DFT results

When Bi2MoO5 (space group Pc) is calculated with r²SCAN+rVV10, the V/N is 15.2 A^3/atom. We ran DFT (r2SCAN) on CaTiGe2O7 (space group C2) and found that its V/N is 12.4 A^3/atom. When Ibam Ba2ZnAs2(110) on Cmcm Sr3Sn2O7(100) is calculated with r²SCAN+rVV10 with HSE06 band edges, the VBO (Ba2ZnAs2 − Sr3Sn2O7) is 3.44 eV and the CBO (Ba2ZnAs2 − Sr3Sn2O7) is 0.42 eV. We ran r²SCAN+U, from the elastic constants on Zn4Cr3Sb(P2O7)4 (space group P1) and found that its longitudinal sound velocity vl (polycrystalline average) is 5.60 km/s, its polycrystalline transverse sound velocity is 3.06 km/s and its Debye temperature θD calculated from elastic constants is 424 K. We ran r²SCAN+U on KCoF4 (space group Cmcm) and found that its Néel transition temperature is 179 K, its magnetic transition temperature from mean-field theory (MFT) is 444 K, its paramagnetic Curie–Weiss temperature is -458 K, its bandwidth of the spin-wave dispersion is 57 meV and its maximum magnon velocity is 26 km/s. When Sc3Sn (space group Pm-3m) is calculated with DFT (r2SCAN) (remark: metallic, and in good metals electrons carry most of the heat), the Pugh's ratio B/G is 1.52, the longitudinal acoustic velocity is 5.35 km/s, the transverse sound velocity is 3.16 km/s, the mean sound speed is 3.50 km/s, the Debye characteristic temperature is 367 K and the minimum lattice contribution to the thermal conductivity is 0.80 W m-1 K-1. When TiGa12 (space group Im-3) is calculated with PET-OMat-S (machine-learned potential), the vL (polycrystal) is 3.361 km/s, the transverse sound velocity vt of the polycrystalline aggregate is 1.326 km/s and the Debye temperature derived from elastic moduli is 170.6 K. When Sr5Pt2Au (space group I4/mcm) is calculated with DFT (r2SCAN), the V/N is 31.3 A^3/atom. We ran DFT (r2SCAN) on LiAl(CN2)2 (space group Pbcn) and found that its bulk modulus B0 is 105 GPa. We ran r²SCAN+rVV10 on the NiTe2/ZrS2 monolayer junction and found that its unrelaxed work of separation W_sep is 0.295 J/m², its interlayer distance is 3.30 angstrom, its contact work function is 4.65 eV and its vacuum level change (sheet-covered minus bare surface) is 0.684 eV. We ran hybrid DFT (HSE06) on Cu4ScRh3(SO4)8 (space group C2/m) and found that its bandgap calculated with spin–orbit coupling (SOC) is 1.98 eV, its mass density is 3.48 g/cc and its ΔE vs. competing phases is 48 meV/atom. When L12 TiCo3 (space group Pm-3m) is calculated with DFT (r2SCAN), the ΔEf is -0.16 eV atom⁻¹. When La2NiMnO6 (space group P21/c) is calculated with r²SCAN+U, the mass density is 6.93 g/cc and the ΔE vs. competing phases is -49 meV/atom. We ran r²SCAN+U+rVV10 on MnMoTeO6 (space group P2_12_12) and found that its energy above the ground-state hull is 22 meV/atom, its mass density is 5.19 g/cc and its formation energy with SOC is -1.735 eV atom⁻¹. We ran hybrid DFT (HSE06) on the (100) surface of Na5CoO2S (space group P4/mmm) (ending in Na2S over Na3CoO2, from the bulk band edges) and found that its surface ionization energy is 3.86 eV. When HfPt4Zn2In (space group P4/mmm) is calculated with DFT (r2SCAN), the Hf 5d PDOS at EF (states/eV/Hf atom) is 0.47, the Pt 5d PDOS at EF (states/eV/Pt atom) is 0.15, the Zn 3d PDOS at EF (states/eV/Zn atom) is 0.005, the In 5s PDOS at EF (states/eV/In atom) is 0.047 and the In 5p PDOS at EF (states/eV/In atom) is 0.23.